First-principles data

crystal	symmetry	lab value	functional	remark	result
ScAgSe2	R3m	ScAgSe2 (orthorhombic, AgErSe2 type, P212121): density 5.33 g/cm³ (X-ray density)	r2SCAN	-	distance to the convex hull 8 meV per atom; E_coh 4.26 eV atom⁻¹; calculated density 5.42 g/cm3
MoTa2Ti	P4/mmm	-	N12	without LO-TO splitting	ω_max(Γ) 271 1/cm